Computed values

Calculations on orthorhombic FeOF [#62] with r2SCAN+U yield an average QTAIM atomic volume of Fe of 7.8 Å3, an average QTAIM atomic volume of O of 14.3 Å3 and an average QTAIM atomic volume of F of 14.0 Å3.
Calculations on amorphous Hf₀.₉La₀.₁O₁.₉₅ deposited on GaAs with r2SCAN with hybrid band edges (remark: a learned potential made the glass; this method failed its lab check) yield a conduction band offset (Hf₀.₉La₀.₁O₁.₉₅ relative to GaAs) of 1.984 eV and a valence band offset (GaAs relative to Hf₀.₉La₀.₁O₁.₉₅) of 2.861 eV.
With r2SCAN meta-GGA, we obtain for tetragonal TaNi₂Pt [#119] a Ta 5d projected DOS at the Fermi level (states/eV per Ta atom) of 0.43, a Ni 3d projected DOS at the Fermi level (states/eV per Ni atom) of 0.38 and a Pt 5d projected DOS at the Fermi level (states/eV per Pt atom) of 0.17.
Calculations on triclinic Bi₂B₈O₁₅ [#2] with r2SCAN shifted to the HSE06 gap yield a refractive index n (λ → ∞) of 1.72, an optical dielectric constant of 2.94, an optical constant n at 589 nm of 1.74, a birefringence in the long-wavelength limit of 0.098, an optical anisotropy Δn (589 nm) of 0.103 and a V_d of 44.
With r2SCAN+rVV10, we obtain for K2LaUTe4 [P2/m] a U-projected spin moment magnitude from a calculation with spin-orbit coupling of 2.66 μB and a total spin magnetization with SOC of 2.89 μB per formula unit.
With r2SCAN meta-GGA, we obtain for Zr2IrAs [P21/m] a nearest-neighbour bond length d(Ir–As) of 2.63 Å, a nearest-neighbour bond length d(Zr–Ir) of 2.70 Å and a nearest-neighbour bond length d(Zr–As) of 2.74 Å.
Calculations on wurtzite GaN (based on the r2SCAN crystal structure) with HSE06 hybrid DFT yield a theoretical electronic band gap of 3.20 eV. As measured, GaN (P63mc) has a band gap of 3.4 eV (bulk).
Calculations on hexagonal BaIr₂Al₉ [#191] with r2SCAN meta-GGA yield a mean atomic volume of 19.4 Å3/atom.
With r2SCAN meta-GGA, we obtain for orthorhombic MgZnGa [#38] an average QTAIM atomic volume of Mg of 6.7 Å3, an average QTAIM atomic volume of Zn of 18.8 Å3 and an average QTAIM atomic volume of Ga of 26.8 Å3.
Calculations on trigonal PdAu₃In₃Sn₃ [#156] with r2SCAN meta-GGA yield a density of states at the Fermi level with spin-orbit coupling of 0.34 per eV per atom.
Calculations on Zn2NBr [Pna21] with r2SCAN meta-GGA yield a specific heat capacity at constant volume c_V (T = 298 K) of 0.374 J/(g K).
With r2SCAN meta-GGA, we obtain for a random alloy of Y5Si1.5Ga1.5 [P63/mcm] an E_f of -0.69 eV per atom.